DFT results

Q: What does PBEsol+DMFT give for Ni2Co3IrTa2 (space group Cmmm)?
A: The electronic heat capacity coefficient is 38.608 mJ/(mol K²).

Q: What does a learned potential, harmonic, at constant volume, on a structure that the potential relaxed and DFT didn't give for Ru2YHoB4 (space group Pmn2_1)?
A: The MLIP harmonic CV(298 K) is 153.6 J/(mol K).